Computed values

compound, space group, theory, remark, result
Ba6NiCu, P-31c, DFT-PBEsol, -, conventional cell volume 733.9 Å³; number of formula units Z 2
tetragonal NiSc2Zn, "P4/mmm, #123", MS0, -, unit cell volume (Z = 1) 68.76 Å³
tetragonal As3Th2Y, "I4/mmm, #139", DFT-r2SCAN, -, volume of the unit cell 317.3 Å³; number of formula units Z 2
CuAu-type In0.5Ga0.5As, -, RPBE, -, unit-cell volume 109.9 Å³; number of atoms in the cell 4
tetragonal BrLaPt, "P4/nmm, #129", r2SCAN+rVV10, -, cell volume (6 atoms) 150.5 Å³
monoclinic barium selenite (BaSeO3), "P2_1/m, #11", PET-OMat-S+D3(BJ) (machine-learned potential), -, unit cell volume (10 atoms) 178.0 Å³; volume per atom 17.80 Å³
tetragonal CdIn2Zr, "P4/mmm, #123", DFT-r2SCAN, -, conventional cell volume (Z = 1) 86.26 Å³
Ir3CuZn4, Fmmm, DFT-PBEsol, doubtful: it relaxed to a cell whose proportions differ from the given one's by over 8%, unit-cell volume 420.2 Å³; number of atoms in the cell 32
orthorhombic O3Sr, "Aea2, #41", SevenNet-0+D3(BJ) (machine-learned potential), -, cell volume 231.3 Å³; number of atoms in the cell 16
tetragonal PSr2, "I4_1/amd, #141", DFT-PBEsol, -, volume of the unit cell 469.8 Å³; number of formula units Z 4
monoclinic C13H16S5, "P2_1, #4", r2SCAN+rVV10, -, conventional cell volume 718.1 Å³; number of formula units Z 2; volume per atom 10.56 Å³
SrAg2F4, I4/mmm, r2SCAN+rVV10, -, unit cell volume (Z = 2) 202.7 Å³